Simulation summary

YPd2Al in P63/mmc by DFT (r2SCAN) -> volume of the unit cell (8 atoms) 149.6 Å³
Zn2Ga3N4 in Amm2 by DFT (r2SCAN) -> conventional cell volume (Z = 4) 514.8 Å³
Na2PbSn in P63/mmc by PET-OMat-S (machine-learned potential) -> unit-cell volume (8 atoms) 248.5 Å³
Y4N2STeSe in Cm by WC -> volume of the unit cell (Z = 2) 401.8 Å³
Cs2NaFeF6 in Fm-3m by DFT (PBEsol) -> unit cell volume (Z = 4) 658.6 Å³, volume per atom 16.46 Å³
Li3LaBi2 in P-3m1 by hybrid DFT (HSE06) -> cell volume V 145.4 Å³, number of formula units Z 1, volume per atom 24.24 Å³
ZnP4O11 in P-1 by DFT (r2SCAN) -> unit cell volume (Z = 4) 794.9 Å³
Cs3GaSn4 in Pmmn by DFT (r2SCAN) -> conventional cell volume (Z = 2) 683.4 Å³